Crystal  Space group  Functional  Result
Sc2MgZn3  P-3m1  DFT (r2SCAN)  average Bader charge of Sc 1.43 e; average Bader charge of Mg 1.52 e; average Bader charge of Zn -1.46 e
Au$_{3}$CuTi$_{4}$  P4mm  DFT (r2SCAN)  average Bader charge of Ti 0.95 e; average Bader charge of Cu -0.46 e; average Bader charge of Au -1.11 e
Mg$_{3}$La$_{13}$  Amm2  DFT (r2SCAN)  average Bader charge of La 0.15 e; average Bader charge of Mg -0.65 e
hexagonal lanthanum(III) oxide  -  DFT (r2SCAN)  average Bader charge of La 2.09 e; average Bader charge of O -1.39 e